| compound | space group | case | theory | remark | result |
|---|---|---|---|---|---|
| Zn$_{5}$Pd$_{6}$Co | Immm, orthorhombic | - | r2SCAN | - | energy above the convex hull 30 meV per atom; cohesive energy 3.55 eV/atom; DOS at the Fermi level 0.25 per eV per atom; bare electronic specific heat coefficient γ 7.1 mJ/(mol K²); crystal density 10.22 g/cc |
| Pt$_{3}$CoRh$_{2}$ | Cmmm, orthorhombic | - | PBEsol+DMFT | - | Sommerfeld coefficient γ 59.028 mJ/(mol K²) |
| co-substituted Cu$_{6}$Sn$_{5}$ (Zn on 5/12 Cu sites, Sb on 1/10 Sn sites) | - | - | r2SCAN | it fails the test of stability | volume change vs. the unreacted elements -2.79 %; formation enthalpy ΔH$_{f}$ 0.00588 eV/atom; energy relative to competing phases 0.074 eV/atom |
| perovskite NiLiH$_{3}$ | - | - | PBEsol+DMFT | - | Sommerfeld coefficient γ 1.845 mJ/(mol K²) |
| In$_{4}$AuPt$_{3}$Sr$_{2}$ | P$\bar{4}$m2, tetragonal | - | r2SCAN | - | energy above the convex hull 33 meV per atom; cohesive energy 4.12 eV/atom; DOS at the Fermi level 0.44 per eV per atom; bare electronic specific heat coefficient γ 10.3 mJ/(mol K²); crystal density 9.84 g/cc; spin-orbit-corrected formation energy per atom -0.730 eV/atom |
| co-substituted Ag$_{9}$In$_{4}$ (Pt on 7/36 Ag sites, Sb on 3/16 In sites) | - | - | r2SCAN | it fails the test of stability | volume change vs. the unreacted elements -6.87 %; formation enthalpy ΔH$_{f}$ -0.144 eV/atom; energy relative to competing phases 0.10 eV/atom |
| Co$_{5}$Sc$_{2}$P$_{3}$ | Cmc2$_{1}$, orthorhombic | - | r2SCAN | - | energy above the convex hull 112 meV per atom; cohesive energy 4.94 eV/atom; DOS at the Fermi level 0.44 per eV per atom; bare electronic specific heat coefficient γ 10.3 mJ/(mol K²); crystal density 6.45 g/cc |
| a-FeWP (atomic ratio Fe:W:P = 78:5:17) | - | - | r2SCAN | a learned potential made the glass | vibrational entropy at 300 K 3.55 k_B per atom; zero-point energy 38.5 meV per atom |
| Al$_{3}$RhCa$_{2}$ | R$\bar{3}$m, rhombohedral | - | r2SCAN | - | energy above the convex hull 59 meV per atom; cohesive energy 3.95 eV/atom; DOS at the Fermi level 0.45 per eV per atom; bare electronic specific heat coefficient γ 6.30 mJ/(mol K²); crystal density 3.73 g/cc |
| RhSi | Pnma, orthorhombic | - | r2SCAN | - | isochoric heat capacity C$_{V}$ at T = 50 K 7.0 J/(mol K); isochoric heat capacity C$_{V}$ at T = 100 K 21.2 J/(mol K); isochoric heat capacity C$_{V}$ at T = 200 K 37.6 J/(mol K); isochoric heat capacity C$_{V}$ at T = 298 K 43.6 J/(mol K); isochoric heat capacity C$_{V}$ at T = 600 K 48.2 J/(mol K); isochoric heat capacity C$_{V}$ at T = 1000 K 49.2 J/(mol K) |
| Al$_{2}$Co$_{3}$Nb | P4/mmm, tetragonal | - | PBEsol+DMFT | - | Sommerfeld coefficient γ 9.192 mJ/(mol K²) |
| Hf2TiMnAl3 | P6mm | -1% uniaxial strain along [11-20] | PBEsol+DMFT | - | Sommerfeld coefficient γ 35.161 mJ/(mol K²) |
| CuNb$_{3}$ | Pm$\bar{3}$n, cubic | - | PBEsol+DMFT | - | Sommerfeld coefficient γ 16.584 mJ/(mol K²) |
| Sn$_{3}$Pt$_{4}$YSr$_{2}$ | P$\bar{4}$m2, tetragonal | - | r2SCAN | - | energy above the convex hull 55 meV per atom; cohesive energy 4.96 eV/atom; DOS at the Fermi level 0.42 per eV per atom; bare electronic specific heat coefficient γ 9.9 mJ/(mol K²); crystal density 9.71 g/cc; spin-orbit-corrected formation energy per atom -0.909 eV/atom |
| Ca2TaN3 | Cmc21 | - | r2SCAN | - | entropy of lattice vibrations at 50 K 7.8 J/(mol K); entropy of lattice vibrations at 100 K 29.4 J/(mol K); entropy of lattice vibrations at 200 K 78.6 J/(mol K); entropy of lattice vibrations at 298 K 120.0 J/(mol K); entropy of lattice vibrations at 600 K 209.4 J/(mol K); entropy of lattice vibrations at 1000 K 282.6 J/(mol K) |
| HfInNiS$_{3}$ | P$\bar{1}$, triclinic | - | r2SCAN | - | energy above the convex hull 105 meV per atom; cohesive energy 4.78 eV/atom; DOS at the Fermi level 0.18 per eV per atom; bare electronic specific heat coefficient γ 2.64 mJ/(mol K²); crystal density 6.01 g/cc; spin-orbit-corrected formation energy per atom -1.061 eV/atom |